First-principles data

With r2SCAN meta-GGA, we obtain for OsGe4P4 (space group P1, #1) a volume of the unit cell (Z = 1) of 163.5 Å³.

Calculations on Fe2PdSb2Te4 (space group P21/c, #14) with r²SCAN+rVV10 yield a volume of the unit cell (18 atoms) of 415.3 Å³.

Calculations on Pb3Hg5S8 (space group P3m1, #156) with PET-OMAD-S (machine-learned potential) yield a volume of the unit cell (16 atoms) of 453.8 Å³.

With DFT (PBEsol), we obtain for NiPt3As8 (space group R-3, #148) a volume of the unit cell (hexagonal axes) of 623.2 Å³, a number of formula units Z of 3 and a volume per atom of 17.31 Å³.

With r2SCAN meta-GGA, we obtain for BiSc3O6 (space group Ia-3, #206) a volume of the unit cell (Z = 8) of 1050 Å³ and a volume per atom of 13.12 Å³.

Calculations on γ-H4NI with optB88-vdW yield a volume of the unit cell of 162.5 Å³ and a number of atoms in the cell of 12.

With SCAN, we obtain for FeB-type LaSi a volume of the unit cell (Z = 4) of 205.2 Å³ and a volume per atom of 25.65 Å³.

With r2SCAN meta-GGA, we obtain for YScSn2 (space group Pm) a volume of the unit cell of 103.0 Å³, a number of atoms in the cell of 4 and a volume per atom of 25.75 Å³.

With r2SCAN meta-GGA, we obtain for Cu2BeSiS4 (space group P-42m, #111) a volume of the unit cell (Z = 1) of 132.6 Å³.

Calculations on Sn3SiGe4 (space group P-43m, #215) with DFT (PBE) yield a volume of the unit cell (8 atoms) of 221.9 Å³.

With r2SCAN meta-GGA, we obtain for Ni6AlTe2 (space group I4mm, #107) a volume of the unit cell (Z = 2) of 257.9 Å³.

With DFT-LDA, we obtain for Ce2STeH2 (space group P-3m1, #164) a volume of the unit cell (Z = 1) of 105.4 Å³.

Calculations on CaSnO3 (space group R-3) with DFT (PBEsol) yield a volume of the unit cell (hexagonal axes) of 401.3 Å³ and a number of atoms in the cell of 30.

Calculations on S (space group P-1, #2) with r²SCAN+D3(BJ) yield a volume of the unit cell of 731.1 Å³ and a number of atoms in the cell of 28.

Calculations on pyrite-type NiAs2 (space group Pa-3) with r2SCAN meta-GGA yield a volume of the unit cell (Z = 4) of 190.1 Å³ and a volume per atom of 15.84 Å³.

With DFT (PBE), we obtain for CsCl-type ZrIr a volume of the unit cell of 36.12 Å³ and a number of atoms in the cell of 2.

With r2SCAN meta-GGA, we obtain for W2NiPt3 (space group P21/m, #11) a volume of the unit cell (Z = 2) of 174.0 Å³.

Calculations on InAlPSb (space group P2221, #17) with r2SCAN meta-GGA yield a volume of the unit cell (8 atoms) of 218.1 Å³.

Calculations on Ta3NbNi2 (space group Cmmm, #65) with r2SCAN meta-GGA yield a volume of the unit cell of 371.8 Å³, a number of formula units Z of 4 and a volume per atom of 15.49 Å³.

Calculations on CdZn4Te5 (space group P3m1, #156) with SOGGA yield a volume of the unit cell of 575.6 Å³ and a number of formula units Z of 2.

With r2SCAN meta-GGA, we obtain for NaAg2TaS4 (space group P-42m) a volume of the unit cell of 255.7 Å³ and a number of formula units Z of 1.

Calculations on HfZr3C2N2 (space group Cmmm, #65) with DFT (PBE) yield a volume of the unit cell of 199.7 Å³ and a number of formula units Z of 2.

Calculations on Tl (space group P63/mmc, #194) with r²SCAN+D3(BJ) yield a volume of the unit cell of 58.22 Å³ and a number of atoms in the cell of 2.

With DFT (PBE), we obtain for Nb4Mn5Ni3 (space group P-6m2, #187) a volume of the unit cell (12 atoms) of 157.6 Å³.

With r²SCAN+rVV10, we obtain for C4H6N8O8 (space group P21, #4) a volume of the unit cell of 485.2 Å³ and a number of formula units Z of 2.

With r²SCAN+rVV10, we obtain for GdCu2I5 (space group C2/c, #15) a volume of the unit cell of 1077 Å³ and a number of formula units Z of 4.

With revPBE+D3(BJ), we obtain for orthorhombic tridymite (SiO2) (space group C2221, #20) a volume of the unit cell (Z = 8) of 310.7 Å³.

Calculations on NbPd2 (space group Immm, #71) with PET-OMAD-S (machine-learned potential) yield a volume of the unit cell (6 atoms) of 91.59 Å³ and a volume per atom of 15.26 Å³.

Calculations on Fe5RhNi2 (space group I4/mmm, #139) with DFT (PBEsol) yield a volume of the unit cell (Z = 2) of 181.7 Å³ and a volume per atom of 11.36 Å³.

Calculations on Cd7TlP16 (space group P1) with r²SCANh yield a volume of the unit cell (Z = 2) of 1132 Å³ and a volume per atom of 23.58 Å³.

Calculations on Na3Cu4Se4 (space group C2/m, #12) with r²SCAN+rVV10 yield a volume of the unit cell of 423.3 Å³ and a number of atoms in the cell of 22.

Calculations on HfV3O8 (space group P-4m2, #115) with CHGNet 0.3.0 (machine-learned potential) yield a volume of the unit cell (12 atoms) of 146.3 Å³.